optB86b-vdW run on tetragonal ZrSiS [P4/nmm, #129] finished: stiffness matrix element C33 = 222 GPa, stiffness matrix element C44 = 88.2 GPa, stiffness matrix element C66 = 131 GPa
PBEsol run on LaNi2Al3 [P6/mmm] finished: stiffness matrix element C33 = 195.0 GPa, stiffness matrix element C44 = 71.67 GPa, ħω_p (directional average) = 4.787 eV, basal-plane Drude plasma energy ħω_p = 4.687 eV, intraband plasma frequency ω_p (E ∥ c) = 4.982 eV, mean ρ_0 × λ over crystal directions = 11.20 10⁻¹⁶ Ω m²
r2SCAN+D4 run on rock-salt KCl [Fm-3m] finished: stiffness matrix element C33 = 48.4 GPa, stiffness matrix element C44 = 6.4 GPa, stiffness matrix element C66 = 6.4 GPa [experimental value: C44 6.42 GPa (sylvite, single crystal, bending and torsion)]
LDA run on BaSrHg2P2 [P-3m1] finished: stiffness matrix element C33 = 69.26 GPa, stiffness matrix element C44 = 41.79 GPa, polycrystalline Poisson's ratio ν (Hill average) = 0.289, polycrystalline P-wave velocity = 3.709 km s⁻¹, shear sound speed (polycrystalline) = 2.020 km s⁻¹, Debye temperature from elastic constants = 230.2 K